First-principles data

[r²SCAN+D3(BJ)-ATM] K2NaAlF6 (Fm-3m): unit cell volume = 522.1 Å³, number of atoms in the cell = 40
[optB88-vdW] trigonal AgTlSnCl6 (P312, No. 149): unit cell volume = 274.0 Å³, number of atoms in the cell = 9, volume per atom = 30.45 Å³